Computed values

r²SCAN run on Pt2Ni5Mo2 (#12) finished: energy above hull = 95 meV/atom, cohesive energy = 5.17 eV/atom, states at Fermi level = 1.01 per eV per atom, unenhanced Sommerfeld coefficient = 21.42 mJ/(mol K²), density = 12.76 g/cm³, formation energy with spin-orbit coupling = -0.077 eV/atom
r²SCAN run on ZrPdAgIn (F-43m) finished: energy above hull = 38 meV/atom, cohesive energy = 4.24 eV/atom, states at Fermi level = 0.37 per eV per atom, unenhanced Sommerfeld coefficient = 3.48 mJ/(mol K²), density = 9.45 g/cm³
r2SCAN+rVV10 run on PdAg6Br12 (#148) finished: energy above hull = 27 meV/atom, cohesive energy = 2.52 eV/atom, states at Fermi level = 0.61 per eV per atom, unenhanced Sommerfeld coefficient = 27.4 mJ/(mol K²), density = 5.71 g/cm³
r²SCAN run on Nb3SiC (#63) finished: energy above hull = 0.0 meV/atom, cohesive energy = 7.03 eV/atom, states at Fermi level = 0.44 per eV per atom, unenhanced Sommerfeld coefficient = 5.20 mJ/(mol K²), density = 7.35 g/cm³
r²SCAN run on ordered Ba0.5Sr0.5 (#187) finished: energy above hull = 0.0 meV/atom, cohesive energy = 1.95 eV/atom, states at Fermi level = 0.53 per eV per atom, unenhanced Sommerfeld coefficient = 1.24 mJ/(mol K²), density = 3.03 g/cm³
r2SCAN+rVV10 run on BiSr6Se4 (#63) finished: energy above hull = 44 meV/atom, cohesive energy = 4.23 eV/atom, states at Fermi level = 0.03 per eV per atom, unenhanced Sommerfeld coefficient = 0.7 mJ/(mol K²), density = 4.76 g/cm³, formation energy with spin-orbit coupling = -1.952 eV/atom
r²SCAN run on Nb2ScC2 (#15) finished: energy above hull = 57 meV/atom, cohesive energy = 7.07 eV/atom, states at Fermi level = 0.37 per eV per atom, unenhanced Sommerfeld coefficient = 4.30 mJ/(mol K²), density = 6.13 g/cm³
r²SCAN run on ZrAuZn2 (Cmcm) finished: energy above hull = 4 meV/atom, cohesive energy = 3.44 eV/atom, states at Fermi level = 0.42 per eV per atom, unenhanced Sommerfeld coefficient = 3.92 mJ/(mol K²), density = 10.28 g/cm³, formation energy with spin-orbit coupling = -0.436 eV/atom
r²SCAN run on Bi2CuPd8 (#12) finished: energy above hull = 33 meV/atom, cohesive energy = 3.93 eV/atom, states at Fermi level = 0.47 per eV per atom, unenhanced Sommerfeld coefficient = 12.1 mJ/(mol K²), density = 12.33 g/cm³, formation energy with spin-orbit coupling = -0.134 eV/atom
r²SCAN run on Y2Pt4ZnSn3 (P-4m2) finished: energy above hull = 123 meV/atom, cohesive energy = 5.06 eV/atom, states at Fermi level = 0.48 per eV per atom, unenhanced Sommerfeld coefficient = 11.3 mJ/(mol K²), density = 11.03 g/cm³, formation energy with spin-orbit coupling = -0.811 eV/atom
r²SCAN run on IrSr8Ba6 (#148) finished: energy above hull = 13 meV/atom, cohesive energy = 2.32 eV/atom, states at Fermi level = 0.99 per eV per atom, unenhanced Sommerfeld coefficient = 35.1 mJ/(mol K²), density = 3.33 g/cm³, formation energy with spin-orbit coupling = -0.066 eV/atom
r²SCAN run on AuNi2Sc5 (#140) finished: energy above hull = 24 meV/atom, cohesive energy = 4.60 eV/atom, states at Fermi level = 0.91 per eV per atom, unenhanced Sommerfeld coefficient = 17.20 mJ/(mol K²), density = 5.88 g/cm³, formation energy with spin-orbit coupling = -0.502 eV/atom
r²SCAN run on PtRh2W (#38) finished: energy above hull = 24 meV/atom, cohesive energy = 6.40 eV/atom, states at Fermi level = 0.67 per eV per atom, unenhanced Sommerfeld coefficient = 6.28 mJ/(mol K²), density = 16.81 g/cm³, formation energy with spin-orbit coupling = -0.258 eV/atom
r²SCAN run on Zn2Ir5MnB2 (#127) finished: energy above hull = 73 meV/atom, cohesive energy = 5.69 eV/atom, states at Fermi level = 0.28 per eV per atom, unenhanced Sommerfeld coefficient = 6.7 mJ/(mol K²), density = 15.33 g/cm³, formation energy with spin-orbit coupling = -0.254 eV/atom
r2SCAN+rVV10 run on BiInCa2As (#11) finished: energy above hull = 34 meV/atom, cohesive energy = 3.46 eV/atom, states at Fermi level = 0.17 per eV per atom, unenhanced Sommerfeld coefficient = 2.00 mJ/(mol K²), density = 5.67 g/cm³, formation energy with spin-orbit coupling = -0.916 eV/atom
r²SCAN run on GaCuRh2 (#225) finished: energy above hull = 18 meV/atom, cohesive energy = 4.81 eV/atom, states at Fermi level = 0.80 per eV per atom, unenhanced Sommerfeld coefficient = 7.56 mJ/(mol K²), density = 10.77 g/cm³
r2SCAN+rVV10 run on AcBa4S5 (#87) finished: energy above hull = 6 meV/atom, cohesive energy = 5.24 eV/atom, states at Fermi level = 0.25 per eV per atom, unenhanced Sommerfeld coefficient = 5.8 mJ/(mol K²), density = 4.96 g/cm³, formation energy with spin-orbit coupling = -2.426 eV/atom
r²SCAN run on L12 Au3Ag (#221) finished: energy above hull = 0.0 meV/atom, cohesive energy = 3.34 eV/atom, states at Fermi level = 0.27 per eV per atom, unenhanced Sommerfeld coefficient = 2.56 mJ/(mol K²), density = 16.64 g/cm³, formation energy with spin-orbit coupling = -0.058 eV/atom
r²SCAN run on Fe5Mn2 (#2) finished: energy above hull = 112 meV/atom, cohesive energy = 4.14 eV/atom, states at Fermi level = 0.72 per eV per atom, unenhanced Sommerfeld coefficient = 11.90 mJ/(mol K²), density = 7.46 g/cm³
r²SCAN run on Ba6Pt2In (C2/m) finished: energy above hull = 51 meV/atom, cohesive energy = 3.46 eV/atom, states at Fermi level = 0.72 per eV per atom, unenhanced Sommerfeld coefficient = 15.39 mJ/(mol K²), density = 6.20 g/cm³, formation energy with spin-orbit coupling = -0.554 eV/atom
r2SCAN+rVV10 run on OsY6SrBr12 (#148) finished: energy above hull = 1 meV/atom, cohesive energy = 4.59 eV/atom, states at Fermi level = 0.22 per eV per atom, unenhanced Sommerfeld coefficient = 10.4 mJ/(mol K²), density = 4.61 g/cm³, formation energy with spin-orbit coupling = -1.872 eV/atom
r²SCAN run on Al3Cr2Nb4C3 (#15) finished: energy above hull = 115 meV/atom, cohesive energy = 5.93 eV/atom, states at Fermi level = 0.34 per eV per atom, unenhanced Sommerfeld coefficient = 9.7 mJ/(mol K²), density = 6.04 g/cm³
r²SCAN run on PdY4S2 (#63) finished: energy above hull = 8 meV/atom, cohesive energy = 5.36 eV/atom, states at Fermi level = 0.50 per eV per atom, unenhanced Sommerfeld coefficient = 8.26 mJ/(mol K²), density = 5.22 g/cm³
r²SCAN run on Ni3Co5 (#119) finished: energy above hull = 16 meV/atom, cohesive energy = 4.71 eV/atom, states at Fermi level = 0.73 per eV per atom, unenhanced Sommerfeld coefficient = 13.76 mJ/(mol K²), density = 9.18 g/cm³